Calculated properties

At the r2SCAN+rVV10 level, cubic NaBr(100) with a cubic ScSb(100) overlayer (remark: this method failed a lab check: work of separation) shows a work of separation of 0.629 J/m².
At the r2SCAN+rVV10 level, a two-layer La2I5 slab shows a work of separation of 0.220 J/m², a shear stiffness of 15.0 GPa/nm and a gap between the layers' outermost nuclei of 1.75 Å.
At the r2SCAN+rVV10 level, Tl(0001)/β-NaFeO2-structured LiGaO2(010) (remark: this method failed a lab check: a work of adhesion's change between two substrates) shows a work of separation of 0.60 J/m², a work of adhesion (at most twice the metal's surface energy) of 0.60 J/m² and a contact angle of 74 degrees.
At the r2SCAN+rVV10 level, cubic Rb2PbCl6(111) with a cubic PtAl(111) overlayer (remark: this method failed a lab check: work of separation) shows a work of separation of 1.69 J/m².
According to r2SCAN+rVV10, Ta(110) on Ca-ended CaZrO3(010) (orthorhombic perovskite structure) (remark: this method failed a lab check: a work of adhesion's change between two substrates) has a work of separation of 1.66 J/m², a work of adhesion (at most twice the metal's surface energy) of 1.66 J/m² and a contact angle of 115 degrees.
At the r2SCAN+rVV10 level, fluorite ThO2(111) with a tetragonal Zr2Ni(110) overlayer (remark: this method failed a lab check: work of separation) shows a work of separation of 1.65 J/m².
According to r2SCAN+rVV10, P21/m ZrSe3(001) on R-3m TlSbTe2(10-14) has a work of separation of 0.34 J/m², a shortest distance across of 3.30 Å and an interface dipole of 0.66 eV.
At the r2SCAN+rVV10 level, Fd-3m LuIr2(111) on Pa-3 PdSb2(111) shows a work of separation of 3.05 J/m² and a shortest distance across of 2.51 Å.